Computed values

Task: estimate the r²SCAN result for Ce4 Na1 S5 [I4/m].
Answer: E_above_hull 13 meV per atom, atomisation energy per atom 5.41 eV atom⁻¹, density of states at the Fermi level 0.56 per eV per atom, bare linear specific-heat coefficient γb 13.2 mJ/(mol K²) and crystal density 5.06 g cm⁻³

Q: What does r²SCAN give for As4 Fe1 Ir3 La2 [P-4m2]?
A: The E_above_hull is 100 meV per atom, the atomisation energy per atom is 5.38 eV atom⁻¹, the density of states at the Fermi level is 0.43 per eV per atom, the bare linear specific-heat coefficient γb is 10.1 mJ/(mol K²), the crystal density is 10.71 g cm⁻³ and the formation energy per atom including spin-orbit coupling is -0.835 eV atom⁻¹.

Q: What does r²SCAN give for Th2Ga [I4/mcm]?
A: The E_above_hull is 0.0 meV per atom, the atomisation energy per atom is 5.32 eV atom⁻¹, the density of states at the Fermi level is 0.88 per eV per atom, the bare linear specific-heat coefficient γb is 6.21 mJ/(mol K²), the crystal density is 10.65 g cm⁻³ and the formation energy per atom including spin-orbit coupling is -0.425 eV atom⁻¹.

Task: estimate the r²SCAN result for Y8BSe3S4 [R-3m].
Answer: E_above_hull 22 meV per atom, atomisation energy per atom 5.66 eV atom⁻¹, density of states at the Fermi level 0.27 per eV per atom, bare linear specific-heat coefficient γb 10.1 mJ/(mol K²) and crystal density 5.09 g cm⁻³

Task: estimate the r2SCAN+rVV10 result for Cs5 O6 Pa1 [C2/m].
Answer: E_above_hull 51 meV per atom, atomisation energy per atom 4.42 eV atom⁻¹, density of states at the Fermi level 0.55 per eV per atom, bare linear specific-heat coefficient γb 15.6 mJ/(mol K²), crystal density 5.80 g cm⁻³ and formation energy per atom including spin-orbit coupling -2.144 eV atom⁻¹

Task: estimate the r²SCAN result for Cu4Au5Ga [P4/mmm].
Answer: E_above_hull 41 meV per atom, atomisation energy per atom 3.60 eV atom⁻¹, density of states at the Fermi level 0.29 per eV per atom, bare linear specific-heat coefficient γb 6.9 mJ/(mol K²), crystal density 14.54 g cm⁻³ and formation energy per atom including spin-orbit coupling -0.055 eV atom⁻¹

Task: estimate the r²SCAN result for Ca1 Co1 Ge2 [Cmcm].
Answer: E_above_hull 73 meV per atom, atomisation energy per atom 4.03 eV atom⁻¹, density of states at the Fermi level 0.49 per eV per atom, bare linear specific-heat coefficient γb 4.60 mJ/(mol K²) and crystal density 5.78 g cm⁻³

Q: What does r2SCAN+rVV10 give for Te8 V5 [P-3m1]?
A: The E_above_hull is 57 meV per atom, the atomisation energy per atom is 3.95 eV atom⁻¹, the density of states at the Fermi level is 0.68 per eV per atom, the bare linear specific-heat coefficient γb is 20.8 mJ/(mol K²), the crystal density is 6.48 g cm⁻³ and the formation energy per atom including spin-orbit coupling is -0.513 eV atom⁻¹.

Q: What does r²SCAN give for Al1 Fe1 Sc1 [Amm2]?
A: The E_above_hull is 1 meV per atom, the atomisation energy per atom is 4.46 eV atom⁻¹, the density of states at the Fermi level is 0.40 per eV per atom, the bare linear specific-heat coefficient γb is 2.82 mJ/(mol K²) and the crystal density is 4.36 g cm⁻³.

Task: estimate the r²SCAN result for Rh4IrGa5 [P4/mmm].
Answer: E_above_hull 1 meV per atom, atomisation energy per atom 4.98 eV atom⁻¹, density of states at the Fermi level 0.31 per eV per atom, bare linear specific-heat coefficient γb 7.4 mJ/(mol K²), crystal density 11.63 g cm⁻³ and formation energy per atom including spin-orbit coupling -0.662 eV atom⁻¹

Task: estimate the r²SCAN result for Ge1 Sr4 Zn3 [Pmm2].
Answer: E_above_hull 48 meV per atom, atomisation energy per atom 2.27 eV atom⁻¹, density of states at the Fermi level 0.63 per eV per atom, bare linear specific-heat coefficient γb 11.92 mJ/(mol K²) and crystal density 4.17 g cm⁻³

Task: estimate the r²SCAN result for Cu1 Hf1 Mg1 Zr1 [P4mm].
Answer: E_above_hull 14 meV per atom, atomisation energy per atom 4.51 eV atom⁻¹, density of states at the Fermi level 0.37 per eV per atom, bare linear specific-heat coefficient γb 3.48 mJ/(mol K²), crystal density 7.54 g cm⁻³ and formation energy per atom including spin-orbit coupling -0.100 eV atom⁻¹

Q: What does r²SCAN give for Al1 Zn3 Zr2 [Pmm2]?
A: The E_above_hull is 12 meV per atom, the atomisation energy per atom is 3.67 eV atom⁻¹, the density of states at the Fermi level is 0.46 per eV per atom, the bare linear specific-heat coefficient γb is 6.54 mJ/(mol K²) and the crystal density is 6.52 g cm⁻³.

Q: What does r²SCAN give for Ca3 Ga3 Rh2 [Pnma]?
A: The E_above_hull is 11 meV per atom, the atomisation energy per atom is 3.90 eV atom⁻¹, the density of states at the Fermi level is 0.49 per eV per atom, the bare linear specific-heat coefficient γb is 9.28 mJ/(mol K²) and the crystal density is 5.11 g cm⁻³.

Task: estimate the r²SCAN result for LaIn [Pmma].
Answer: E_above_hull 11 meV per atom, atomisation energy per atom 3.81 eV atom⁻¹, density of states at the Fermi level 0.36 per eV per atom, bare linear specific-heat coefficient γb 1.70 mJ/(mol K²) and crystal density 7.00 g cm⁻³

Task: estimate the r²SCAN result for Co1 Ga1 Y1 [P-62m].
Answer: E_above_hull 152 meV per atom, atomisation energy per atom 4.25 eV atom⁻¹, density of states at the Fermi level 0.65 per eV per atom, bare linear specific-heat coefficient γb 4.59 mJ/(mol K²) and crystal density 6.76 g cm⁻³

Task: estimate the r2SCAN+rVV10 result for Cu1 P1 S3 [R-3].
Answer: E_above_hull 59 meV per atom, atomisation energy per atom 3.63 eV atom⁻¹, density of states at the Fermi level 0.36 per eV per atom, bare linear specific-heat coefficient γb 4.20 mJ/(mol K²) and crystal density 3.35 g cm⁻³

Q: What does r2SCAN+rVV10 give for BiInS2 [C2/m]?
A: The E_above_hull is 32 meV per atom, the atomisation energy per atom is 3.39 eV atom⁻¹, the density of states at the Fermi level is 0.03 per eV per atom, the bare linear specific-heat coefficient γb is 0.28 mJ/(mol K²), the crystal density is 6.05 g cm⁻³ and the formation energy per atom including spin-orbit coupling is -0.529 eV atom⁻¹.

Q: What does r²SCAN give for Ag1 Nb2 Ni9 [P4/mmm]?
A: The E_above_hull is 78 meV per atom, the atomisation energy per atom is 4.91 eV atom⁻¹, the density of states at the Fermi level is 0.26 per eV per atom, the bare linear specific-heat coefficient γb is 7.4 mJ/(mol K²) and the crystal density is 9.43 g cm⁻³.

Task: estimate the r²SCAN result for Ir5 Mo4 Zn1 [P4/mmm].
Answer: E_above_hull 16 meV per atom, atomisation energy per atom 6.28 eV atom⁻¹, density of states at the Fermi level 0.47 per eV per atom, bare linear specific-heat coefficient γb 11.0 mJ/(mol K²), crystal density 16.1 g cm⁻³ and formation energy per atom including spin-orbit coupling -0.316 eV atom⁻¹

Task: estimate the r²SCAN result for Ga1 O6 Pd3 [Cmmm].
Answer: E_above_hull 77 meV per atom, atomisation energy per atom 4.05 eV atom⁻¹, density of states at the Fermi level 0.32 per eV per atom, bare linear specific-heat coefficient γb 7.6 mJ/(mol K²) and crystal density 7.28 g cm⁻³

Q: What does r²SCAN give for Al3 Au4 La2 Mg1 [P-4m2]?
A: The E_above_hull is 16 meV per atom, the atomisation energy per atom is 4.19 eV atom⁻¹, the density of states at the Fermi level is 0.65 per eV per atom, the bare linear specific-heat coefficient γb is 15.3 mJ/(mol K²), the crystal density is 9.11 g cm⁻³ and the formation energy per atom including spin-orbit coupling is -0.815 eV atom⁻¹.

Task: estimate the r²SCAN result for Au1 Sn2 [R-3m].
Answer: E_above_hull 60 meV per atom, atomisation energy per atom 3.35 eV atom⁻¹, density of states at the Fermi level 0.42 per eV per atom, bare linear specific-heat coefficient γb 2.94 mJ/(mol K²), crystal density 9.57 g cm⁻³ and formation energy per atom including spin-orbit coupling -0.044 eV atom⁻¹
Experimentally, Au1 Sn2 (Pbca) has a density of 10.168 g/cm³ (296.9 K, specific gravity of alloy at this composition). Experimentally, Au1 Sn2 (ε, orthorhombic, Pbca) has a formation enthalpy of -42.5 kJ/mol.

Q: What does r²SCAN give for As2 Mn1 V1 [Pnnm]?
A: The E_above_hull is 9 meV per atom, the atomisation energy per atom is 3.95 eV atom⁻¹, the density of states at the Fermi level is 0.44 per eV per atom, the bare linear specific-heat coefficient γb is 4.12 mJ/(mol K²) and the crystal density is 6.25 g cm⁻³.

Task: estimate the r²SCAN result for In1 Pd1 Ti2 [P2_1/m].
Answer: E_above_hull 0.0 meV per atom, atomisation energy per atom 4.41 eV atom⁻¹, density of states at the Fermi level 0.54 per eV per atom, bare linear specific-heat coefficient γb 5.08 mJ/(mol K²) and crystal density 7.59 g cm⁻³

Q: What does r²SCAN give for Pd5 Pt3 [R-3m]?
A: The E_above_hull is 0.0 meV per atom, the atomisation energy per atom is 4.73 eV atom⁻¹, the density of states at the Fermi level is 1.69 per eV per atom, the bare linear specific-heat coefficient γb is 31.92 mJ/(mol K²), the crystal density is 15.41 g cm⁻³ and the formation energy per atom including spin-orbit coupling is -0.041 eV atom⁻¹.

Q: What does r²SCAN give for Bi1 Ca3 O6 [R-3]?
A: The E_above_hull is 86 meV per atom, the atomisation energy per atom is 4.81 eV atom⁻¹, the density of states at the Fermi level is 0.67 per eV per atom, the bare linear specific-heat coefficient γb is 15.8 mJ/(mol K²), the crystal density is 4.66 g cm⁻³ and the formation energy per atom including spin-orbit coupling is -2.207 eV atom⁻¹.

Task: estimate the r²SCAN result for Ge1 Ni2 Sr1 [R-3m].
Answer: E_above_hull 1 meV per atom, atomisation energy per atom 4.16 eV atom⁻¹, density of states at the Fermi level 0.55 per eV per atom, bare linear specific-heat coefficient γb 5.24 mJ/(mol K²) and crystal density 6.06 g cm⁻³

Task: estimate the r²SCAN result for Ni2 Sc5 Te2 [Pnma].
Answer: E_above_hull 0.0 meV per atom, atomisation energy per atom 4.62 eV atom⁻¹, density of states at the Fermi level 0.66 per eV per atom, bare linear specific-heat coefficient γb 14.04 mJ/(mol K²), crystal density 5.26 g cm⁻³ and formation energy per atom including spin-orbit coupling -0.838 eV atom⁻¹

Q: What does r²SCAN give for Ca2 Pd3 Sn4 [Cmce]?
A: The E_above_hull is 45 meV per atom, the atomisation energy per atom is 3.94 eV atom⁻¹, the density of states at the Fermi level is 0.40 per eV per atom, the bare linear specific-heat coefficient γb is 8.55 mJ/(mol K²), the crystal density is 7.37 g cm⁻³ and the formation energy per atom including spin-orbit coupling is -0.655 eV atom⁻¹.

Q: What does r²SCAN give for Co1 Hf2 Sb1 [P2_1/m]?
A: The E_above_hull is 102 meV per atom, the atomisation energy per atom is 5.48 eV atom⁻¹, the density of states at the Fermi level is 0.50 per eV per atom, the bare linear specific-heat coefficient γb is 4.76 mJ/(mol K²), the crystal density is 11.55 g cm⁻³ and the formation energy per atom including spin-orbit coupling is -0.484 eV atom⁻¹.

Task: estimate the r²SCAN result for TiV [P4/nmm].
Answer: E_above_hull 44 meV per atom, atomisation energy per atom 4.65 eV atom⁻¹, density of states at the Fermi level 1.49 per eV per atom, bare linear specific-heat coefficient γb 7.04 mJ/(mol K²) and crystal density 5.18 g cm⁻³
In the lab, Ti0.5V0.5 (alloy, bcc, Im-3m) shows a Sommerfeld coefficient of 10.5 mJ/(mol K²).